First-principles data

| Crystal | Symmetry | Method | Unit cell volume [Å³] | Number of formula units Z | Volume per atom [Å³] |
|---|---|---|---|---|---|
| PbCdS<sub>2</sub> | I4/mcm, No. 140 | PET-OMat-S (machine-learned potential) | 371.5 | 4 | 23.22 |